According to LDA, B2 ScCd (Pm-3m, #221) has a density of states within about 0.2 eV of the Fermi level of 1.079 states/eV per atom, a mean Fermi velocity of 3.203 10⁵ m/s, a shear modulus (Hill average) of 36.50 GPa, a Young's modulus (Hill average) of 95.75 GPa, an elastic constant C11 of 103.9 GPa and an elastic constant C12 of 75.14 GPa.
Experimentally, CuI (F-43m) has an electron mass of 0.3 m_e (γ, zincblende). According to PBEsol, γ-copper(I) iodide (F-43m, #216) has a mean electron mass of 0.14 m_e.